DFT results

crystal & space group & system & theory & Gd isomer shift relative to the SmPd$_{3}$ source [mm/s] & Gd quadrupole coupling constant [mm/s] & V$_{zz}$(Gd) [×10²¹ V/m²] & (V$_{xx}$ − V$_{yy}$)/V$_{zz}$ at the Gd site \\
\hline
KGdP$_{4}$O$_{12}$ & C2/c, No. 15 & 155Gd Mössbauer spectrum & DFT-r2SCAN & 0.61 & -1.86 & -4.23 & 0.96 \\